Computed values

La2BiV3O12 in P-1 / r²SCAN / cell volume V (36 atoms) 475.6 Å³
RhCoRu2 in No. 25 / GGA-PBEsol (remark: not the ground state) / cell volume V 50.64 Å³ / number of formula units Z 1
CoAg2SiTe4 in No. 121 / PET-OMat-S (machine-learned potential) / cell volume V 473.2 Å³ / number of atoms in the cell 16
MoNbSe4 in No. 8 / rev-vdW-DF2 / cell volume V 250.4 Å³ / number of atoms in the cell 12 / volume per atom 20.86 Å³
GaAl2Pd3O6 in No. 12 / r²SCAN / cell volume V 255.8 Å³ / number of atoms in the cell 24
MgTe2 in No. 58 / r²SCAN / cell volume V 182.8 Å³ / number of atoms in the cell 6
WTaN2 in No. 44 / GGA-PBE / cell volume V 85.15 Å³ / number of formula units Z 2
stannite-type SnCdCu2S4 / GGA-PBEsol / cell volume V (16 atoms) 332.0 Å³ / volume per atom 20.75 Å³
WCa2O5 in No. 62 / r2SCAN+rVV10 / cell volume V 397.8 Å³ / number of formula units Z 4 / volume per atom 12.43 Å³
sulvanite-type NbCu3Se4 / r2SCAN+D4 / cell volume V 177.8 Å³ / number of atoms in the cell 8
ScGaLu2O6 in No. 187 / DFT-LDA / cell volume V 121.3 Å³ / number of formula units Z 1
ordered Mg1.5Hg0.5GeSe4 in No. 5 / optB88-vdW / cell volume V (28 atoms) 764.1 Å³ / volume per atom 27.29 Å³
GaB26As27 in No. 119 / r²SCAN / cell volume V 1509 Å³ / number of atoms in the cell 108
Li3VSSe3 in R3m / r2SCAN0 / cell volume V (hexagonal axes) 679.9 Å³ / number of atoms in the cell 24 / volume per atom 28.33 Å³
ordered Sr0.75Ca0.25Mg2 in No. 156 / GGA-PBE / cell volume V 367.0 Å³ / number of atoms in the cell 12 / volume per atom 30.58 Å³
Pd4Lu5 in No. 139 / r²SCAN / cell volume V (18 atoms) 381.4 Å³
Co2Al5 in C2/m / r²SCAN / cell volume V 181.9 Å³ / number of formula units Z 2
Fe7ZnSi4O16 in No. 31 / r2SCAN+U / cell volume V 614.9 Å³ / number of atoms in the cell 56 / volume per atom 10.98 Å³
InRhBr6 in C2 / r2SCAN+rVV10 / cell volume V 455.2 Å³ / number of formula units Z 2
NbHfC2 in No. 123 / GGA-PBEsol / cell volume V 46.22 Å³ / number of formula units Z 1
PtK4 in No. 63 / r2SCAN+rVV10 / cell volume V 1109 Å³ / number of formula units Z 4 / volume per atom 55.44 Å³
Li3As in No. 225 / WC / cell volume V (16 atoms) 227.4 Å³
Zr6Sb2N in No. 38 / r²SCAN / cell volume V 370.6 Å³ / number of formula units Z 2
hexagonal WSi2 in P6222 / GGA-PBE / cell volume V (9 atoms) 122.6 Å³
Na5Cr3O8 in C2 / r2SCAN+U / cell volume V 331.5 Å³ / number of formula units Z 2
Mo2S3Se in P3m1 / PBE+D3(BJ) / cell volume V 107.0 Å³ / number of atoms in the cell 6
Bi4Pt4Li5 in No. 215 / r2SCAN+rVV10 / cell volume V 255.4 Å³ / number of atoms in the cell 13
SnO2 in No. 20 / GGA-PBE / cell volume V 567.5 Å³ / number of formula units Z 8
Mg5Cd2O7 in No. 160 / MACE-MPA-0+D3(BJ) (machine-learned potential) / cell volume V (hexagonal axes, Z = 3) 550.8 Å³
Al8Cr4Tm in No. 139 / GGA-PBE / cell volume V 399.9 Å³ / number of formula units Z 2
CsLiMgH4 in I4/mmm / r²SCAN / cell volume V 393.4 Å³ / number of formula units Z 4
Sn2CuPt in No. 164 / DFT-LDA / cell volume V 75.08 Å³ / number of atoms in the cell 4 / volume per atom 18.77 Å³